HSE06 predicts that Sr₂SnPbSi (space group Pm) (-2.4% (010) biaxial strain) has a calculated bandgap energy of 0.00 eV. HSE06 gives Gd₃TaO₇ (space group P1̄) a calculated bandgap energy of 5.06 eV. SG4 gives Na4BaBi2 (space group R-3m) (remark: doubtful: the gap is so narrow that the bands may be crossed or inverted) a calculated bandgap energy of 0.05 eV. Experimentally, unstrained In2Ge2O7 (C2/m) has a band gap of 4.43 eV. GLLB-SC gives thortveitite-type In2Ge2O7 (space group C2/m) (+1.2% shear strain between [100] and [010]) a calculated bandgap energy of 4.43 eV.